DFT results

TaTi3P2 (space group No. 107) / r2SCAN / volume of the conventional unit cell (Z = 2): 177.0 Å³
YGaSe2 (space group No. 166) / PBEsol / volume of the conventional unit cell (hexagonal axes, 12 atoms): 301.8 Å³
SrRuCoO6 (space group P312) / MACE-MPA-0 (machine-learned potential) / volume of the conventional unit cell (Z = 1): 120.7 Å³
ReW2Ni12 (space group I4/m) / PBEsol / volume of the conventional unit cell (Z = 2): 336.2 Å³
wurtzite CdTe (space group P63mc) / Stillinger-Weber (force field) / volume of the conventional unit cell (4 atoms): 137.7 Å³ / volume per atom: 34.43 Å³
NaCrV2O6 (space group No. 15) / PBE / volume of the conventional unit cell: 478.0 Å³ / number of atoms in the cell: 40
TiW2TaC4 (space group No. 12) / MACE-MPA-0 (machine-learned potential) / volume of the conventional unit cell: 168.5 Å³ / number of formula units Z: 2
GaAl3PSb3 (space group No. 8) / PBE / volume of the conventional unit cell: 446.8 Å³ / number of formula units Z: 2
HfTaSe4 (space group No. 12) / r2SCAN / volume of the conventional unit cell: 296.3 Å³ / number of formula units Z: 2
NaPa3O8 (space group No. 221) / HSE06 / volume of the conventional unit cell: 151.0 Å³ / number of formula units Z: 1
Sr3Hf2O7 (space group No. 36) / r2SCAN / volume of the conventional unit cell (Z = 4): 698.9 Å³
Cu2GaBSeS3 (space group No. 9) / r2SCAN / volume of the conventional unit cell (32 atoms): 546.3 Å³
WSSe (space group Imm2) / PET-OMAD-S+D3(BJ) (machine-learned potential) / volume of the conventional unit cell (24 atoms): 425.6 Å³ / volume per atom: 17.73 Å³
LuCoAl2 (space group No. 63) / r2SCAN / volume of the conventional unit cell (Z = 4): 266.9 Å³
Ti2SiSeS (space group No. 129) / r2SCAN / volume of the conventional unit cell (Z = 2): 166.1 Å³
Li2B6O9F2 (space group No. 9) / r2SCAN / volume of the conventional unit cell: 781.3 Å³ / number of formula units Z: 4
BiMnO3 (space group C2/c) / vdW-DF3-opt2 / volume of the conventional unit cell (Z = 8): 484.0 Å³
BiCdO2Cl (space group No. 107) / r²SCAN+rVV10 / volume of the conventional unit cell: 176.2 Å³ / number of formula units Z: 2
In4P2AsSb (space group No. 25) / PBEsol / volume of the conventional unit cell (8 atoms): 225.8 Å³ / volume per atom: 28.22 Å³
TlSmTe2 (space group R-3m) / r²SCANh / volume of the conventional unit cell (hexagonal axes): 432.1 Å³ / number of formula units Z: 3
lithium azide (LiN3) (space group No. 12) / optB86b-vdW / volume of the conventional unit cell (8 atoms): 85.74 Å³
sphalerite-type cadmium selenide / PET-MAD-S 1.6 (machine-learned potential) / volume of the conventional unit cell (8 atoms): 230.9 Å³
titanium orthosilicate (TiSiO4) (space group No. 4) / r2SCAN / volume of the conventional unit cell: 246.2 Å³ / number of atoms in the cell: 12
Ac3AsS2 (space group I4/mmm) / r2SCAN / volume of the conventional unit cell (12 atoms): 361.2 Å³
Nb3W5 (space group No. 229) / PBEsol / volume of the conventional unit cell (Z = 2): 260.3 Å³
bismuth sulfide (Bi2S3) (space group No. 166) / PET-OMat-S+D3(BJ) (machine-learned potential) / volume of the conventional unit cell (hexagonal axes): 383.2 Å³ / number of atoms in the cell: 15 / volume per atom: 25.55 Å³
Y2BiO2 (space group No. 139) / r2SCAN / volume of the conventional unit cell: 201.9 Å³ / number of atoms in the cell: 10 / volume per atom: 20.19 Å³
In2AlPAs2 (space group No. 6) / MACE-MPA-0 (machine-learned potential) / volume of the conventional unit cell: 315.9 Å³ / number of formula units Z: 2
ScNb3Tc2Ru2H (space group No. 123) / r2SCAN / volume of the conventional unit cell: 131.0 Å³ / number of atoms in the cell: 9
TiNiAl (space group P63/mmc) / r²SCAN+rVV10 / volume of the conventional unit cell (Z = 2): 81.59 Å³
In3Si6N11 (space group P4bm) / GFN1-xTB (tight binding) / volume of the conventional unit cell (Z = 2): 553.9 Å³
ScNi5Al4 (space group No. 123) / r2SCAN / volume of the conventional unit cell (10 atoms): 124.6 Å³